Calculated properties

V2TiReS8 (Pmm2), Pmm2 order with 0% unlike pairs by rVV10 → computed band gap 0.0 eV
TmIr (Pm-3m) by DFT (r2SCAN) → electrons per atom (filled shells, Tm 5d) 2.2, band centre from the Fermi level (filled shells, Tm 5d) -3.11 eV, electrons per atom (filled shells, Ir 5d) 8.1, band centre from the Fermi level (filled shells, Ir 5d) -2.79 eV
In0.61Hf0.28W0.11O1.81 glass by r2SCAN+rVV10 (remark: a learned potential made the glass) → density 7.610 g/cm³, Young's modulus 107.623 GPa, mean coordination of the cations 5.792, mean bond length 2.109 Å, formation energy -2.426 eV/atom
Sn2InMg9 (#123) by DFT (r2SCAN) → nearest neighbours (Mg–In) 3.14 Å, nearest neighbours (Mg–Mg) 3.14 Å, nearest neighbours (Mg–Sn) 3.15 Å
Si0.64Ti0.25Al0.11O1.94 glass by r2SCAN with HSE06's shift (remark: a learned potential made the glass) → computed Tauc gap 4.799 eV, refractive index at 633 nm 1.624
Na3RhN6O12 (#166), mobile holes (h⁺) by HSE06 + SOC → Seebeck coefficient at 300 K (doping 1e+18 per cm³) 739 μV/K, Seebeck coefficient at 300 K (doping 1e+19 per cm³) 540 μV/K, Seebeck coefficient at 300 K (doping 1e+20 per cm³) 342 μV/K, Seebeck coefficient at 300 K (doping 1e+21 per cm³) 147 μV/K
Sn4NiPd2 (#166), Sb_Sn defect (7-fold site), 1 in 16 by DFT (r2SCAN) → lattice constant a 4.223 Å, lattice constant c 27.59 Å, mean distance from the doped site to its 7 nearest neighbours 2.869 Å, change in volume per atom 0.314 %
HgMgS2 (#156) by DFT (r2SCAN) (remark: signs depend on the cell's orientation) → ions' part of the Pockels coefficient (r22) 3.78 pm/V, ions' part of the Pockels coefficient (r33) 0.28 pm/V, ions' part of the Pockels coefficient (r13) -2.54 pm/V, ions' part of the Pockels coefficient (r51) -2.34 pm/V